La<sub>3</sub>ScI<sub>4</sub>Br<sub>4</sub> (space group Cm, monoclinic) was studied in rVV10, where its conventional cell volume equals 860.3 Å³ and its number of atoms in the cell equals 24.

LaI<sub>3</sub> (space group R-3, rhombohedral) was studied in SevenNet-l3i5+D3(BJ) (machine-learned potential), where its conventional cell volume (hexagonal axes) equals 1072 Å³ and its number of atoms in the cell equals 24.

Ce<sub>2</sub>N<sub>2</sub>S (space group P-3m1, trigonal) was studied in r2SCAN meta-GGA, where its conventional cell volume (Z = 1) equals 88.95 Å³ and its volume per atom equals 17.79 Å³.

NaAlMo<sub>2</sub>O<sub>8</sub> (space group P-3m1, trigonal) was studied in r2SCAN meta-GGA, where its conventional cell volume (12 atoms) equals 166.7 Å³ and its volume per atom equals 13.89 Å³.

Within HSE06 hybrid DFT, Rh3Sn (space group Pm-3m) is found to have a conventional cell volume of 59.62 Å³ and a number of formula units Z of 1.

Ag<sub>2</sub>AlInS<sub>2</sub>Te<sub>2</sub> (space group C2, monoclinic) was studied in HSE06 hybrid DFT, where its conventional cell volume equals 439.7 Å³ and its number of formula units Z equals 2.

CaInPd2 (space group P4/mmm) was studied in DFT (PBEsol), where its conventional cell volume (Z = 1) equals 73.71 Å³ and its volume per atom equals 18.43 Å³.

Within r2SCAN meta-GGA, HfCuNiAl (space group F-43m, cubic) is found to have a conventional cell volume (Z = 4) of 226.7 Å³.

Within r2SCAN meta-GGA, wurtzite-derived BeSiN<sub>2</sub> is found to have a conventional cell volume of 133.6 Å³ and a number of atoms in the cell of 16.

Within r2SCAN meta-GGA, ordered PtGe<sub>0.75</sub>Si<sub>0.25</sub> (space group Pm, monoclinic) is found to have a conventional cell volume (8 atoms) of 128.7 Å³.

VIr<sub>2</sub>Si<sub>3</sub> (space group R3m, rhombohedral) was studied in DFT (PBEsol), where its conventional cell volume (hexagonal axes) equals 275.5 Å³ and its number of formula units Z equals 3.

Within r2SCAN+U, Cu<sub>3</sub>Mn<sub>2</sub>F<sub>12</sub>·12H<sub>2</sub>O (space group P-1, triclinic) is found to have a conventional cell volume of 452.1 Å³ and a number of formula units Z of 1.